Calculated properties

- hexagonal Al4SiC4, Al and Si on each other's sites, charge: 0: DFT-r2SCAN total energy change on exchanging the positions of two nearby atoms -0.82 eV
- CaNiIr in Imma, #74: DFT-r2SCAN ρ_calc 9.84 g/cm³
- tantalum trisulfide (TaS3) in C2/m, #12, (20-1) facet, top layer S, then S and Ta: r²SCAN+rVV10 mean tensile surface stress (τ11 + τ22)/2 0.5 N/m
- Ba2HoInTe5 in Cmc21: r²SCAN+rVV10 ρ_calc 6.07 g/cm³, formation energy ΔEcp relative to the most competing phases -8 meV atom⁻¹
- Na2Y(CO3)F3 in Pbca, #61: DFT-r2SCAN heat of formation -2.95 eV/atom
- Pr3Si2O8Cl in C2/c, at 300 K: DFT-r2SCAN percentage ratio of third-order to harmonic forces under classical thermal sampling 14, four-phonon scattering as a percentage of all scattering of heat-carrying phonons 13, tunnelling contribution as a percentage of thermal conductivity 22
- (001) RhPt2Hg2Ga2 surface in I4/mmm, #139: DFT-PBEsol E_vac − EF 4.62 eV
- Sc3In3HfSe8 in R-3m, #166: r²SCAN+rVV10 mean phonon frequency ⟨ω⟩ for Sc atoms 197 cm⁻¹, mean phonon frequency ⟨ω⟩ for In atoms 53 cm⁻¹, mean phonon frequency ⟨ω⟩ for Hf atoms 104 cm⁻¹, mean phonon frequency ⟨ω⟩ for Se atoms 136 cm⁻¹
- MgMoN2 in P63/mmc, +0.8% uniaxial strain along [11-20]: DFT-PBEsol lowest optical-branch frequency at the BZ center (negative for an imaginary mode) 120.2 cm⁻¹, average lattice thermal conductivity at 300 K 53.89 W m⁻¹ K⁻¹, lattice contribution to the thermal conductivity normal to the c axis at 300 K 66.89 W m⁻¹ K⁻¹, phonon thermal conductivity along the c-axis at 300 K 27.89 W m⁻¹ K⁻¹, average lattice thermal conductivity of the isotopically pure crystal at 300 K 65.88 W m⁻¹ K⁻¹
- AgCuHgGeS4 in I-4, #82: DFT-r2SCAN η of the EFG at Ge 0.00, Vzz at the S nucleus 11.8 ×10²¹ V/m², η of the EFG at S 0.60
- (001) beta-tin(II) pyrophosphate surface in P-1, #2, top layer Sn, then O, from the bulk band edges: DFT-HSE06 surface electron affinity 2.38 eV
- Hf2ZrSeTe5 in P3m1, #156, at 2 GPa: rVV10 lowest optical-branch frequency at the BZ center (negative for an imaginary mode) 23.33 cm⁻¹
- Li4GdBiO6 in C2, #5: DFT-r2SCAN hole mass 8° off [10−1] 2.3 m0, hole mass 11° off [101] 3.2 m0, effective mass of holes in the b direction 9.9 m0
- Mg2Pd8Bi in Immm: DFT-r2SCAN ρ × λ (worst axis) 21.7 ×10⁻¹⁶ Ω m²
- BGO (BGO): DD-r²SCANH with spin-orbit coupling computed energy gap 5.44 eV [lab value: band gap 4.1 eV (eulytite, 298 K, approximate)]
- CuPt-ordered InAlP2, at 1.5 GPa: DFT-r2SCAN computed smallest direct gap 2.221 eV [lab value: Al0.5In0.5P (alloy, F-43m): smallest direct gap 2.61 eV (film, 6e+17 carriers per cm³, p-type cladding layer in laser structure, photoreflectance)]
- VPd2Ni in P4/mmm, #123, on the lattice of VPd2Au: PBEsol+DMFT maximum PM-phase persistent d-shell moment 1.187 μ_B, largest equal-time local magnetic moment of any d shell 2.299 μ_B
- Pd6Sn2P in P-62m: DFT-r2SCAN hyperbolic window width 0.00 eV, absorptive part ε2 of the interband dielectric function averaged from 800 to 2500 nm 29
- diselenium pentoxide (Se2O5) in P2_1/c, #14: r²SCAN+rVV10 shifted to the HSE06 gap RI (long-wavelength limit) 1.89, high-frequency dielectric constant 3.59, refractive index at a wavelength of 589 nm 1.94, optical anisotropy Δn in the long-wavelength limit 0.159, birefringence Δn at 589 nm 0.180, Abbe number 25
- In5Al3P8 in R3m, #160: DFT-PBEsol (remark: doubtful) low-frequency dielectric constant 12.5
- Ca2RhPd in P4/mmm, #123: DFT-r2SCAN reflectance at 450 nm 50 %, reflectance at 550 nm 63 %, reflectance at 633 nm 67 %, reflectance at 650 nm 67 %
- ZnPd2PtO6 in Cmmm, at 600 K: DFT-r2SCAN 50% thermal conductivity accumulation frequency at 100 nm grain size 113 cm⁻¹, 90% thermal conductivity accumulation frequency at 100 nm grain size 439 cm⁻¹
- PtAuTe4 in C2/m: r²SCAN+rVV10 V/N 25.5 A^3/atom
- calcium pyroborate (Ca2B2O5) in P2_12_12_1, #19, at 600 K: DFT-r2SCAN median mean free path of heat carriers 9.4 nm, median heat-carrier speed 3.3 km s⁻¹, thermal-conductivity-weighted median phonon lifetime 2.6 ps